{"formula": "TlGaPAs", "sg": "Pmm2", "xc": "PET-MAD-S 1.6 (machine-learned potential)", "unit cell volume [Å³]": 100.5, "number of atoms in the cell": 4}
{"formula": "Y2MnRuSi2", "sg": "P-4m2", "xc": "DFT (r2SCAN)", "unit cell volume (Z = 1) [Å³]": 113.6}
{"formula": "NiCu3Al", "sg": "#160", "xc": "PET-OMat-S (machine-learned potential)", "unit cell volume (hexagonal axes, Z = 3) [Å³]": 183.1}
{"formula": "NbNiRhAl3", "sg": "#139", "xc": "PET-OMat-S (machine-learned potential)", "unit cell volume [Å³]": 340.8, "number of atoms in the cell": 24}
{"formula": "1T-titanium ditelluride", "xc": "optB86b-vdW", "unit cell volume [Å³]": 79.44, "number of formula units Z": 1}
{"formula": "In2Al3N5", "sg": "#5", "xc": "DFT (PBEsol)", "unit cell volume [Å³]": 244.5, "number of formula units Z": 2}
{"formula": "RbSiH3", "sg": "P21/m", "xc": "hybrid DFT (HSE06)", "unit cell volume [Å³]": 188.0, "number of formula units Z": 2}
{"formula": "HoRu2SiC", "sg": "#63", "xc": "DFT (r2SCAN)", "unit cell volume [Å³]": 296.0, "number of formula units Z": 4}
{"formula": "pyrite-type platinum dibismuthide", "sg": "#205", "xc": "DFT (r2SCAN)", "unit cell volume [Å³]": 310.1, "number of formula units Z": 4}
{"formula": "KB2PO6", "sg": "Cc", "xc": "DFT (r2SCAN)", "unit cell volume (40 atoms) [Å³]": 425.2}
{"formula": "Ir2Cd3", "sg": "#164", "xc": "DFT (r2SCAN)", "unit cell volume (Z = 1) [Å³]": 96.31, "volume per atom [Å³]": 19.26}
{"formula": "TiRh7", "sg": "#225", "xc": "DFT (PBEsol)", "unit cell volume [Å³]": 434.9, "number of formula units Z": 4}
{"formula": "Sc4As2PSe", "sg": "#10", "xc": "DFT (PBEsol)", "unit cell volume [Å³]": 155.0, "number of atoms in the cell": 8}
{"formula": "MgBeZnTe3", "sg": "#156", "xc": "DFT (PBEsol)", "unit cell volume [Å³]": 165.4, "number of formula units Z": 1, "volume per atom [Å³]": 27.56}
{"formula": "ZnIn2SnN4", "sg": "Pmn21", "xc": "DFT (r2SCAN)", "unit cell volume (Z = 2) [Å³]": 232.2}
{"formula": "SrPdGa2", "sg": "#166", "xc": "PET-MAD-S 1.6 (machine-learned potential)", "unit cell volume (hexagonal axes, 12 atoms) [Å³]": 269.6}
{"formula": "C15 TaCo2", "xc": "MACE-MPA-0 (machine-learned potential)", "unit cell volume [Å³]": 305.9, "number of formula units Z": 8}
{"formula": "CsHgBr3", "sg": "#221", "xc": "PET-OMat-S (machine-learned potential)", "unit cell volume (Z = 1) [Å³]": 183.9, "volume per atom [Å³]": 36.79}
{"formula": "Tl2MoF6", "sg": "#139", "xc": "r2SCAN+U", "unit cell volume (Z = 2) [Å³]": 323.5}
{"formula": "AuCu2", "sg": "#139", "xc": "DFT (r2SCAN)", "unit cell volume (6 atoms) [Å³]": 81.21, "volume per atom [Å³]": 13.53}
{"formula": "Cu2GeTe3", "sg": "P31m", "xc": "PET-OMat-S (machine-learned potential)", "unit cell volume (Z = 2) [Å³]": 332.8}
{"formula": "WSTe", "sg": "#216", "xc": "DFT (r2SCAN)", "unit cell volume (Z = 16) [Å³]": 1088}
{"formula": "AgInSn", "sg": "#8", "xc": "PET-OMat-S (machine-learned potential)", "unit cell volume [Å³]": 460.1, "number of formula units Z": 6, "volume per atom [Å³]": 25.56}
{"formula": "chalcopyrite cadmium silicon arsenide", "xc": "hybrid DFT (HSE06)", "unit cell volume [Å³]": 383.9, "number of atoms in the cell": 16}